DFT results

2H-gallium monosulfide, at a temperature of 300 K by r2SCAN+rVV10 -> wavenumber below which modes carry 50% of the heat in a polycrystal with 100 nm grains 85 1/cm, wavenumber below which modes carry 90% of the heat in a polycrystal with 100 nm grains 144 1/cm
monoclinic titanium(II) oxide (#12), at a temperature of 300 K by r2SCAN+U -> wavenumber below which modes carry 50% of the heat in a polycrystal with 100 nm grains 138 1/cm, wavenumber below which modes carry 90% of the heat in a polycrystal with 100 nm grains 266 1/cm